According to r²SCAN+rVV10, Ba<sub>3</sub>N<sub>2</sub>Si<sub>2</sub> [P2<sub>1</sub>/m, monoclinic] has an orbital-resolved DOS at E<sub>F</sub> for Ba 5d (eV⁻¹ per Ba atom) of 0.21, an orbital-resolved DOS at E<sub>F</sub> for Si 3p (eV⁻¹ per Si atom) of 0.26 and an orbital-resolved DOS at E<sub>F</sub> for N 2p (eV⁻¹ per N atom) of 0.099.
According to r²SCAN, Sc6N5 [C2/m] has an orbital-resolved DOS at E<sub>F</sub> for Sc 3d (eV⁻¹ per Sc atom) of 0.33 and an orbital-resolved DOS at E<sub>F</sub> for N 2p (eV⁻¹ per N atom) of 0.026.
At the r²SCAN level, SrCuGe [P-6m2] shows an orbital-resolved DOS at E<sub>F</sub> for Sr 4d (eV⁻¹ per Sr atom) of 0.44, an orbital-resolved DOS at E<sub>F</sub> for Cu 3d (eV⁻¹ per Cu atom) of 0.20, an orbital-resolved DOS at E<sub>F</sub> for Ge 4s (eV⁻¹ per Ge atom) of 0.021 and an orbital-resolved DOS at E<sub>F</sub> for Ge 4p (eV⁻¹ per Ge atom) of 0.99.
At the r²SCAN level, Ti4In2CN [P-3m1] shows an orbital-resolved DOS at E<sub>F</sub> for Ti 3d (eV⁻¹ per Ti atom) of 0.74, an orbital-resolved DOS at E<sub>F</sub> for In 5s (eV⁻¹ per In atom) of 0.016, an orbital-resolved DOS at E<sub>F</sub> for In 5p (eV⁻¹ per In atom) of 0.12, an orbital-resolved DOS at E<sub>F</sub> for C 2p (eV⁻¹ per C atom) of 0.023 and an orbital-resolved DOS at E<sub>F</sub> for N 2p (eV⁻¹ per N atom) of 0.019.
At the r²SCAN level, Al<sub>2</sub>Ba<sub>8</sub>In [Immm, orthorhombic] shows an orbital-resolved DOS at E<sub>F</sub> for Ba 5d (eV⁻¹ per Ba atom) of 0.37, an orbital-resolved DOS at E<sub>F</sub> for In 5s (eV⁻¹ per In atom) of 0.011, an orbital-resolved DOS at E<sub>F</sub> for In 5p (eV⁻¹ per In atom) of 0.72 and an orbital-resolved DOS at E<sub>F</sub> for Al 3p (eV⁻¹ per Al atom) of 0.44.
At the r²SCAN level, Rh2AgSi [P4/mmm] shows an orbital-resolved DOS at E<sub>F</sub> for Rh 4d (eV⁻¹ per Rh atom) of 0.66, an orbital-resolved DOS at E<sub>F</sub> for Ag 4d (eV⁻¹ per Ag atom) of 0.092 and an orbital-resolved DOS at E<sub>F</sub> for Si 3p (eV⁻¹ per Si atom) of 0.15.
At the r²SCAN level, Ga<sub>3</sub>IrZr<sub>3</sub> [Cmcm, orthorhombic] shows an orbital-resolved DOS at E<sub>F</sub> for Zr 4d (eV⁻¹ per Zr atom) of 0.87, an orbital-resolved DOS at E<sub>F</sub> for Ir 5d (eV⁻¹ per Ir atom) of 0.50, an orbital-resolved DOS at E<sub>F</sub> for Ga 4s (eV⁻¹ per Ga atom) of 0.015 and an orbital-resolved DOS at E<sub>F</sub> for Ga 4p (eV⁻¹ per Ga atom) of 0.18.
At the r²SCAN+U level, Cr2ZrTaO8 [Cmmm] shows an orbital-resolved DOS at E<sub>F</sub> for Cr 3d (eV⁻¹ per Cr atom) of 0.69, an orbital-resolved DOS at E<sub>F</sub> for Zr 4d (eV⁻¹ per Zr atom) of 0.043, an orbital-resolved DOS at E<sub>F</sub> for Ta 5d (eV⁻¹ per Ta atom) of 0.036 and an orbital-resolved DOS at E<sub>F</sub> for O 2p (eV⁻¹ per O atom) of 0.19.
According to r²SCAN, BaMgAl [I4/mmm] has an orbital-resolved DOS at E<sub>F</sub> for Ba 5d (eV⁻¹ per Ba atom) of 0.98 and an orbital-resolved DOS at E<sub>F</sub> for Al 3p (eV⁻¹ per Al atom) of 0.41.
At the r²SCAN+rVV10 level, Li2PdCl5 [Cmcm] shows an orbital-resolved DOS at E<sub>F</sub> for Pd 4d (eV⁻¹ per Pd atom) of 0.25 and an orbital-resolved DOS at E<sub>F</sub> for Cl 3p (eV⁻¹ per Cl atom) of 0.058.
According to r²SCAN, Ag<sub>3</sub>Co<sub>2</sub>La<sub>8</sub> [C2/m, monoclinic] has an orbital-resolved DOS at E<sub>F</sub> for La 5d (eV⁻¹ per La atom) of 1.03, an orbital-resolved DOS at E<sub>F</sub> for La 4f (eV⁻¹ per La atom) of 0.094, an orbital-resolved DOS at E<sub>F</sub> for Co 3d (eV⁻¹ per Co atom) of 0.41 and an orbital-resolved DOS at E<sub>F</sub> for Ag 4d (eV⁻¹ per Ag atom) of 0.037.
At the r²SCAN level, CaPd5Sn3 [Cmcm] shows an orbital-resolved DOS at E<sub>F</sub> for Ca 3d (eV⁻¹ per Ca atom) of 0.29, an orbital-resolved DOS at E<sub>F</sub> for Pd 4d (eV⁻¹ per Pd atom) of 0.23, an orbital-resolved DOS at E<sub>F</sub> for Sn 5s (eV⁻¹ per Sn atom) of 0.056 and an orbital-resolved DOS at E<sub>F</sub> for Sn 5p (eV⁻¹ per Sn atom) of 0.54.